- Cu2O3Ru in P1, #1: r2SCAN meta-GGA total spin moment per formula unit 0.09 μB
- Cu2P3Rh4 in P-3m1, #164: r2SCAN meta-GGA total spin moment per formula unit 0.00 μB
- double perovskite Ba2LuO6Ta: r2SCAN meta-GGA total spin moment per formula unit 0.00 μB
- Ni5Sc in Cmmm, #65: DFT (PBEsol) total spin moment per formula unit 1.22 μB
- NaIrGe in I-42m: r2SCAN meta-GGA total spin moment per formula unit 0.00 μB
- C2CoN2S2 in C2/m, #12: PBE0 (remark: doubtful: the run may have ended in a false, metastable or unconverged electronic or spin state; other calculations of this phase find no net moment) total spin moment per formula unit 1.00 μB
- Mn9Nb2Zr in R-3m, #166: r2SCAN meta-GGA total spin moment per formula unit 0.00 μB
- Cr2VW in P4/nmm, #129: r2SCAN meta-GGA total spin moment per formula unit 0.00 μB
- CaCu5-type Co5Gd: r2SCAN meta-GGA total spin moment per formula unit 14.86 μB
- Bi2MoO6 in Aea2, #41: HSE06 hybrid DFT total spin moment per formula unit 0.00 μB
- BIr2Sc2 in Amm2, #38: r2SCAN meta-GGA total spin moment per formula unit 0.00 μB
- Fe4B3 in C2/c: DFT (PBE) total spin moment per formula unit 6.71 μB
- C15 CaNi2 in Fd-3m, #227: DFT (PBE) total spin moment per formula unit 0.00 μB
- FeGe2OsW2 in P-4m2, #115: HSEsol total spin moment per formula unit 0.00 μB
- TiAg in P4/mmm: r2SCAN meta-GGA total spin moment per formula unit 0.00 μB
- Cs3O4Sb in Pmmn, #59: r2SCAN meta-GGA total spin moment per formula unit 0.00 μB
- AlBe3Pd2Rh2 in P4/mmm, #123: r2SCAN meta-GGA total spin moment per formula unit 0.00 μB
- ReS3SeW in P3m1, #156: HSE06+D3(BJ) (remark: another spin order may be lower) total spin moment per formula unit 0.88 μB
- NiPd4SrZn4 in P4/m, #83: r2SCAN meta-GGA total spin moment per formula unit 0.00 μB
- calcite-type ScBO3 in R-3c: r2SCAN meta-GGA total spin moment per formula unit 0.00 μB
- La2N3Sc in P-3m1, #164: r2SCAN meta-GGA total spin moment per formula unit 0.00 μB
- CuGe2MnPd in I-4m2, #119: HSE06 hybrid DFT (remark: another spin order may be lower) total spin moment per formula unit 3.97 μB
- Cs3Au3As2 in Cmce: r2SCAN+rVV10 total spin moment per formula unit 0.00 μB
- N2Pt2Zr3 in P6_3/mmc, #194: r2SCAN meta-GGA total spin moment per formula unit 0.00 μB